Calculated properties

| compound | space group | theory | result |
|---|---|---|---|
| TaWIr2 | Pmma | r2SCAN | N_5d(EF) of Ta in states/(eV·Ta atom) 0.79; N_5d(EF) of W in states/(eV·W atom) 0.60; N_5d(EF) of Ir in states/(eV·Ir atom) 0.35 |
| BaAg5S4 | P-1 | r2SCAN+rVV10 | N_4d(EF) of Ag in states/(eV·Ag atom) 0.25; N_5d(EF) of Ba in states/(eV·Ba atom) 0.065; N_3p(EF) of S in states/(eV·S atom) 0.72 |
| CoBi3 | P21/c | r2SCAN+rVV10 | N_3d(EF) of Co in states/(eV·Co atom) 0.74; N_6s(EF) of Bi in states/(eV·Bi atom) 0.023; N_6p(EF) of Bi in states/(eV·Bi atom) 0.31 |
| GaRh2O6 | P42/mnm | r2SCAN | N_4s(EF) of Ga in states/(eV·Ga atom) 0.002; N_4p(EF) of Ga in states/(eV·Ga atom) 0.009; N_4d(EF) of Rh in states/(eV·Rh atom) 0.45; N_2p(EF) of O in states/(eV·O atom) 0.18 |